Calculated properties

formula & symmetry & system & theory & Seebeck coefficient at room temperature and a carrier concentration of 1e+18 cm⁻³ [uV/K] & Seebeck coefficient at room temperature and a carrier concentration of 1e+19 cm⁻³ [uV/K] & Seebeck coefficient at room temperature and a carrier concentration of 1e+20 cm⁻³ [uV/K] & Seebeck coefficient at room temperature and a carrier concentration of 1e+21 cm⁻³ [uV/K] \\
\hline
ordered Sn0.875Ge0.125O2 & Immm & hole carriers & HSE06 with spin–orbit coupling & 546 & 349 & 165 & 48 \\